Formula  Symmetry  Case  Theory  Result
Lu₅Y₅Ni₄Pt₄Au₂Sn₂Sb₈  I4̄  temperature: 300  Boltzmann equation in PET-MAD, on a structure that the potential relaxed and DFT didn't  MLIP-BTE ⟨κ_lat⟩ at room temperature 1.89 W/m-K; BTE-calculated κ_latt in the direction of easiest heat flow at room temperature (ML interatomic potential) 2.05 W/m-K; lowest directional lattice thermal conductivity at room temperature from the Boltzmann transport equation with a machine-learning interatomic potential 1.82 W/m-K; MLIP-based Boltzmann-transport lattice thermal conductivity anisotropy (highest/lowest direction) at room temperature 1.13; mean phonon thermal conductivity κph at room temperature for isotopically pure material (Boltzmann transport, machine-learned force field) 1.90 W/m-K; mean relative phonon linewidth at room temperature (BTE, machine-learning potential) 1.10 %
sodium cuprate(III) (NaCuO₂)  Cmcm  temperature: 300  Boltzmann equation in PET-MAD, on a structure that the potential relaxed and DFT didn't  MLIP-BTE ⟨κ_lat⟩ at room temperature 13.02 W/m-K; BTE-calculated κ_latt in the direction of easiest heat flow at room temperature (ML interatomic potential) 30.06 W/m-K; lowest directional lattice thermal conductivity at room temperature from the Boltzmann transport equation with a machine-learning interatomic potential 3.59 W/m-K; MLIP-based Boltzmann-transport lattice thermal conductivity anisotropy (highest/lowest direction) at room temperature 8.37; mean phonon thermal conductivity κph at room temperature for isotopically pure material (Boltzmann transport, machine-learned force field) 13.11 W/m-K; mean relative phonon linewidth at room temperature (BTE, machine-learning potential) 2.50 %
CuRh2O4  Fd-3m  temperature: 300  Boltzmann equation in PET-OMat, on a structure that the potential relaxed and DFT didn't  MLIP-BTE ⟨κ_lat⟩ at room temperature 11.32 W/m-K; BTE-calculated κ_latt in the direction of easiest heat flow at room temperature (ML interatomic potential) 11.32 W/m-K; lowest directional lattice thermal conductivity at room temperature from the Boltzmann transport equation with a machine-learning interatomic potential 11.32 W/m-K; MLIP-based Boltzmann-transport lattice thermal conductivity anisotropy (highest/lowest direction) at room temperature 1.00; mean phonon thermal conductivity κph at room temperature for isotopically pure material (Boltzmann transport, machine-learned force field) 11.42 W/m-K; mean relative phonon linewidth at room temperature (BTE, machine-learning potential) 0.92 %
Li₆NbSe₄I₃  R3  temperature: 300  Boltzmann equation in PET-MAD, on a structure that the potential relaxed and DFT didn't  MLIP-BTE ⟨κ_lat⟩ at room temperature 1.78 W/m-K; BTE-calculated κ_latt in the direction of easiest heat flow at room temperature (ML interatomic potential) 1.83 W/m-K; lowest directional lattice thermal conductivity at room temperature from the Boltzmann transport equation with a machine-learning interatomic potential 1.75 W/m-K; MLIP-based Boltzmann-transport lattice thermal conductivity anisotropy (highest/lowest direction) at room temperature 1.05; mean phonon thermal conductivity κph at room temperature for isotopically pure material (Boltzmann transport, machine-learned force field) 1.79 W/m-K; mean relative phonon linewidth at room temperature (BTE, machine-learning potential) 3.47 %
GeWMo₂O₈  Cm  temperature: 300  Boltzmann equation in PET-MAD, on a structure that the potential relaxed and DFT didn't  MLIP-BTE ⟨κ_lat⟩ at room temperature 14.95 W/m-K; BTE-calculated κ_latt in the direction of easiest heat flow at room temperature (ML interatomic potential) 16.99 W/m-K; lowest directional lattice thermal conductivity at room temperature from the Boltzmann transport equation with a machine-learning interatomic potential 11.42 W/m-K; MLIP-based Boltzmann-transport lattice thermal conductivity anisotropy (highest/lowest direction) at room temperature 1.49; mean phonon thermal conductivity κph at room temperature for isotopically pure material (Boltzmann transport, machine-learned force field) 15.30 W/m-K; mean relative phonon linewidth at room temperature (BTE, machine-learning potential) 0.84 %
Rb₂Hf₆O₁₃  C2/m  temperature: 300  Boltzmann equation in PET-MAD, on a structure that the potential relaxed and DFT didn't  MLIP-BTE ⟨κ_lat⟩ at room temperature 2.76 W/m-K; mean relative phonon linewidth at room temperature (BTE, machine-learning potential) 2.12 %; κC/(κP + κC) at room temperature (phonon BTE, ML potential) 11.67 %